DFT results

Q: What does DFT-HSE06 give for C on Ge's site next to In on Ge's site in diamond-cubic Ge in Fd-3m (remark: shallow levels aren't counted)?
A: The sole stable charge state q is -1 e.

Q: What does DFT-PBEsol give for Ruddlesden-Popper Sr₃Fe₂O₆ (remark: not the ground state)?
A: The lowest Γ-point phonon frequency excluding acoustic modes (imaginary reported as negative) is 88.06 cm⁻¹.

Task: estimate the r2SCAN+U result for Co2 La3 O9 Sc1 in P3̄m1.
Answer: effective mass of electrons 1.00 m_e

Task: estimate the DFT-r2SCAN result for Sc2Fe9Al8 in R-3m.
Answer: average Sc Bader charge 1.52 e, average Fe Bader charge -1.33 e and average Al Bader charge 1.12 e

Task: estimate the DFT-r2SCAN result for Fe1 Pd1 Pt6 in P4/mmm.
Answer: d ln M/d ln V 1.03 and bulk modulus B 247 GPa

Q: What does DFT-HSE06 give for RbSn30MoSe32 in P1?
A: The theoretical energy band gap is 1.1 eV.

Task: estimate the r2SCAN with HSE06 band edges result for a sulfur dopant on an oxygen site in β-zinc oxalate (site 4e at 0.2 0.2 0.82) (remark: further charges may be stable).
Answer: number of unpaired electrons (q = +1) 1 and number of unpaired electrons (q = 0) 0.00

Q: What does r2SCAN+rVV10 give for Sb2 Sn2 Sr1 in P3̄m1?
A: The mass per unit volume is 5.53 g/cm3, the cohesive energy E_c is 3.34 eV per atom and the total density of states (TDOS) at E_F is 0.049 per eV per atom.

Task: estimate the DFT-r2SCAN result for Mg1 O6 Pt1 Ta1 in P4₂nm.
Answer: E_f -2.0 eV per atom

Task: estimate the DFT-r2SCAN result for Cd1 Sc1 Sn1 in Cmmm.
Answer: N_3d(E_F) of Sc in states/(eV·Sc atom) 0.81, N_4d(E_F) of Cd in states/(eV·Cd atom) 0.006, N_5s(E_F) of Sn in states/(eV·Sn atom) 0.038 and N_5p(E_F) of Sn in states/(eV·Sn atom) 0.18

Task: estimate the r2SCAN with HSE06 band edges result for a native aluminum interstitial in Al3 Ga1 O6 in R3̄ (in the growth that favours it most) (remark: further charges may be stable).
Answer: E_f(q = +3, E_F = E_VBM) -6.60 eV and E_f(q = +1, E_F = E_VBM) 4.10 eV

Q: What does r2SCAN+U give for F6 Fe1 Y1 in Fm3̄m?
A: The E_f is -3.5 eV per atom.

Q: What does DFT-r2SCAN give for Ni1 Pd3 Si4 in P2₁/m?
A: The average volume per atom is 14 Å3/atom.

Q: What does DFT-r2SCAN give for As3 Si1 Ti2 in P4̄m2?
A: The bulk modulus B is 127 GPa.

Q: What does DFT-r2SCAN give for Ca5As2OS in Cmc21?
A: The pressure coefficient of the band gap dE_g/dP is -2.7 meV/GPa, the theoretical hydrostatic deformation potential of the gap (dE_g/dlnV) is 0.11 eV, the theoretical volume deformation potential of the minimum direct band gap is 0.11 eV and the bulk modulus B is 41.2 GPa.

Task: estimate the DFT-r2SCAN result for Al1 C2 Ti2 in P6̄m2.
Answer: magnetic moment per atom 0.0 μ_B/atom

Q: What does DFT-r2SCAN give for Mn1 N3 Na4 in C2/c?
A: The effective electron mass at 6° to the c direction is 5.3 m_e, the m_e* at 6° from the (100) plane normal is 14 m_e and the electron effective mass along b is 19 m_e.

Task: estimate the r2SCAN+U result for Li3Mn2Cl8 in C2/m.
Answer: density of states at the Fermi level 0.43 per eV per atom

Task: estimate the r2SCAN+rVV10 result for C1 Cr1 La1 in P4/nmm.
Answer: d ln M/d ln V 2.12 and bulk modulus B 72.2 GPa

Q: What does DFT-r2SCAN give for Nb2 Pt1 Rh1 in I4/mmm?
A: The spectral width of the indefinite-permittivity range is 0.00 eV and the ⟨ε_2^inter⟩ (800–2500 nm) is 22.

Task: estimate the rVV10 result for Hf1 Pt1 Se3 Te1 in P3m1 (+0.75% biaxial strain in the (0001) plane).
Answer: lowest Γ-point phonon frequency excluding acoustic modes (imaginary reported as negative) 23.11 cm⁻¹

Q: What does DFT-HSE06 give for F8 H2 K2 Ti1 in P2₁/c?
A: The theoretical energy band gap is 7.0 eV.

Task: estimate the DFT-r2SCAN result for MoCoPt2 in C2/m.
Answer: mass per unit volume 15.98 g/cm3, energy relative to competing phases 34 meV/atom, cohesive energy E_c 5.69 eV per atom and total density of states (TDOS) at E_F 0.63 per eV per atom

Q: What does DFT-HSE06 give for KBiMgS3 in P21/m?
A: The theoretical smallest direct gap is 2.97 eV, the theoretical E_g^SOC is 2.14 eV and the theoretical smallest direct gap including spin–orbit coupling (SOC) is 2.31 eV.

Task: estimate the DFT-r2SCAN result for B2 Ni8 Pt1 in C2/m.
Answer: worst-axis ρ_0λ 15.5 ×10⁻¹⁶ Ω m² and degree of transport spin polarisation 20 %

Q: What does DFT-r2SCAN give for Mg1 Pt3 Sc2 in P4/mmm?
A: The theoretical E_g^SOC is 0.00 eV.

Q: What does MACE-MPA-0 (machine-learned potential) give for Rb2MgSiSe4 in I-42m?
A: The lowest Γ-point phonon frequency excluding acoustic modes (imaginary reported as negative) is 14.15 cm⁻¹.

Task: estimate the DFT-r2SCAN result for Nb1 Ni2 Rh1 in Pmmn.
Answer: ε″ (interband, 3 eV) 31 and ε″ (interband, 5 eV) 8.7

Task: estimate the DFT-r2SCAN result for Al1 Ga4 In3 P8 in Pm (+2.25% shear strain between [100] and [010]).
Answer: mean distance to the closest neighbouring atom 2.392 Å, shortest In–neighbor distance in the first coordination shell 2.491 Å and distance from indium to the furthest atom in its first coordination sphere 2.559 Å

Q: What does r2SCAN+rVV10 shifted to the HSE06 gap give for C₄₄H₂₈LiN₄ in P1̄?
A: The long-wavelength refractive index is 2.21, the optical dielectric constant is 4.87, the index of refraction at 589 nm is 3.73, the static electronic birefringence is 0.724 and the birefringence value (Δn) at λ = 589 nm is 2.727.

Q: What does GFN1-xTB (tight binding) give for S1 Se1 Zr2 in Imma (remark: doubtful: it relaxed to a cell whose proportions differ from the given one's by over 8%)?
A: The lowest Γ-point phonon frequency excluding acoustic modes (imaginary reported as negative) is -83.48 cm⁻¹.

Task: estimate the DFT-r2SCAN result for Ca1 Pt3 Y2 in P4/mmm.
Answer: shear modulus 38.9 GPa, E-modulus 103 GPa, Poisson's ratio 0.32, mass per unit volume 10.5 g/cm3, bulk modulus B 95.0 GPa and elastic anisotropy index Aᵁ 0.02